[PBEsol+DMFT] A15 Mo3Ge (Pm-3n, no. 223): Sommerfeld coefficient = 5.392 mJ/(mol K²)
[r2SCAN] rhombohedral Sc3S2 (R-3m, no. 166): ΔE_hull = 8 meV per atom, cohesive energy per atom = 5.29 eV per atom, N(E_F) = 0.56 per eV per atom, bare linear specific-heat coefficient γ_b = 6.55 mJ/(mol K²), density = 3.38 g cm⁻³
[r2SCAN] orthorhombic Sr2Ge (Pnma): C_v(50 K) = 39.0 J/(mol K), C_v(100 K) = 61.8 J/(mol K), C_v(200 K) = 71.1 J/(mol K), C_v(298 K) = 73.2 J/(mol K), C_v(600 K) = 74.4 J/(mol K), C_v(1000 K) = 74.7 J/(mol K)
[PBEsol+DMFT] 1T-MoS2 (P-3m1): Sommerfeld coefficient = 2.994 mJ/(mol K²)
[r2SCAN] rhombohedral La2RuAl3 (R-3m, no. 166): ΔE_hull = 71 meV per atom, cohesive energy per atom = 4.66 eV per atom, N(E_F) = 0.67 per eV per atom, bare linear specific-heat coefficient γ_b = 9.48 mJ/(mol K²), density = 6.10 g cm⁻³
[r2SCAN] ZrTiAg (I4mm): ΔE_hull = 30 meV per atom, cohesive energy per atom = 4.47 eV per atom, N(E_F) = 0.50 per eV per atom, bare linear specific-heat coefficient γ_b = 3.57 mJ/(mol K²), density = 7.14 g cm⁻³
[r2SCAN] La3NiAl4 (Pmmn): ΔE_hull = 86 meV per atom, cohesive energy per atom = 4.30 eV per atom, N(E_F) = 0.64 per eV per atom, bare linear specific-heat coefficient γ_b = 12.08 mJ/(mol K²), density = 4.95 g cm⁻³
[PBEsol+DMFT] tetragonal Hf3NbCN2 (I4mm, no. 107): Sommerfeld coefficient = 5.796 mJ/(mol K²)